Calculated properties

According to vdW-DF3-opt1, Ca3MgZn2N2Bi2 (space group Pm) has a density of states within about 0.2 eV of the Fermi level of 0.109 states/eV per atom.

At the r2SCAN meta-GGA level, the (110) surface of Sc2ZnGa (space group Fm-3m) (11.7 Å film) shows a mean distance to the nearest neighbour of 2.875 Å, a distance between the film's outermost nuclei of 9.510 Å and a shortest distance between two atoms of 2.859 Å.

At the r2SCAN meta-GGA level, ZnAl7 (space group Fm-3m) shows a bulk modulus of 92 GPa.

At the r²SCAN+rVV10 level, Rb2(OH)I (space group P21/m) shows a hole mass (along b) of 0.62 m_e and a hole mass (along c) of 3.3 m_e.

At the r²SCAN+U level, Ba4SrMn2O9 (space group P321) shows a magnetic moment of 0.0 μB/atom.

At the r²SCAN+rVV10 level, BaSrPdCu (space group R3m) shows an energy above hull of 25 meV/atom, a cohesive energy of 3.49 eV/atom and a density of 4.85 g/cm³.

At the HSE06 hybrid DFT level, Cd2Sc3InO8 (space group R-3m) shows a calculated band gap of 4.0 eV.

According to MACE-MPA-0 (machine-learned potential), CaCu2O3 (space group Pmmn) ((001) in-plane biaxial strain of +1%) has a volume of 13 Å³/atom.

According to r2SCAN meta-GGA, a ZrSi2/CdSe(0001) stack has an interface energy of -0.73 J/m².

According to r2SCAN meta-GGA, Ba2Sr8Pd (space group P-1) has a shear modulus of 6.5 GPa, a Young's modulus of 16.6 GPa, a Poisson ratio of 0.27, a density of 3.02 g/cm³, a hydrostatic bulk modulus of 11.8 GPa and a universal anisotropy index of 2.1.

At the r2SCAN meta-GGA level, ScHfAg2Sn2 (space group P3m1) shows a resistivity times mean free path along worst axis of 26.9 ×10⁻¹⁶ Ω m².

According to r²SCAN+rVV10, RbBaAsI6 (space group P312) has an electrons per atom (filled shells, As 4p) of 2.6, an electrons per atom (filled shells, I 5p) of 5.4 and a band centre from the valence band top (filled shells, I 5p) of -0.91 eV.

At the r²SCAN+rVV10 level, Ta2WVSe8 (space group P3m1) (using the Ta2WVS8 cell parameters) shows a largest spin moment on one atom of 1.042 μB.

At the r2SCAN meta-GGA level, Zr6GaBi2 (space group P-62m) shows a states at Fermi level with spin-orbit coupling of 0.33 per eV per atom.

At the OFR2 level, TiOsFeAl (space group F-43m) shows a volume of 13 Å³/atom.

At the r²SCAN+rVV10 on a learned potential's paths level, K migration by the interstitial mechanism in K2AuSb (space group Cmcm) (charge: 1, path: the easiest) shows a migration barrier of 0.04 eV.